Simulation summary

Task: estimate the HSE06 hybrid DFT result for a random alloy of ZnSnSb0.5P1.5 (space group I-42d).
Answer: band gap to the lowest conduction band at (0.5, 0.5, 0) on the Brillouin zone boundary 1.38 eV, band gap to the lowest conduction band at (0, 0, 1) on the Brillouin zone boundary 1.60 eV and band gap from the valence band maximum to the conduction band edge near k = (0, 0, 0.69) 1.60 eV

Task: estimate the HSE06 hybrid DFT result for a disordered solid solution of Sb₂S₀.₃₁₂Se₂.₆₈₈ (space group Pnma).
Answer: band gap to the lowest conduction band at (0.5, 0, 0) on the Brillouin zone boundary 1.70 eV and band gap from the valence band maximum to the conduction band edge near k = (0.04, 0.28, 0.01) 1.81 eV

Q: What does HSE06 hybrid DFT give for a disordered solid solution of LiNbₓTa₁₋ₓO₃ (x = 0.25) (space group R3c)?
A: The band gap from the valence band maximum to the conduction band edge near k = (0, 0.12, 0.01) is 5.26 eV, the band gap to the lowest conduction band at (0, 0.5, 1) on the Brillouin zone boundary is 5.26 eV, the band gap from the valence band maximum to the conduction band edge near k = (0.23, 0.38, 1) is 5.30 eV, the band gap from the valence band maximum to the conduction band edge near k = (0.26, 0.27, 0.64) is 5.38 eV and the band gap from the valence band maximum to the conduction band edge near k = (0.23, 0.13, 0.13) is 5.50 eV.

Task: estimate the HSE06 hybrid DFT result for a disordered solid solution of GaₓIn₁₋ₓSb (x = 0.756) (space group F-43m).
Answer: L-valley energy gap measured from the VBM 1.00 eV

Task: estimate the HSE06 hybrid DFT result for a disordered solid solution of LaₓY₁₋ₓScO₃ (x = 0.125) (space group Pnma).
Answer: band gap from the valence band maximum to the conduction band edge near k = (0.05, 0.04, 0.25) 6.28 eV and band gap to the lowest conduction band at (0.5, 0, 0.5) on the Brillouin zone boundary 6.42 eV

Q: What does HSE06 hybrid DFT give for a disordered solid solution of MgGeₓSi₁₋ₓAs₂ (x = 0.75) (space group I-42d)?
A: The band gap to the lowest conduction band at (0.5, 0.5, 0) on the Brillouin zone boundary is 1.92 eV.

Task: estimate the HSE06 hybrid DFT result for a disordered solid solution of Y₀.₆₆₇Sc₅.₃₃₃WO₁₂ (space group R-3).
Answer: band gap from the valence band maximum to the conduction band edge near k = (0.33, 0.5, 0.05) 4.73 eV, band gap from the valence band maximum to the conduction band edge near k = (0.53, 0.27, 0.07) 4.74 eV, band gap to the lowest conduction band at (0, 1, 0.5) on the Brillouin zone boundary 4.78 eV and band gap from the valence band maximum to the conduction band edge near k = (0.47, −0.4, 0.17) 4.86 eV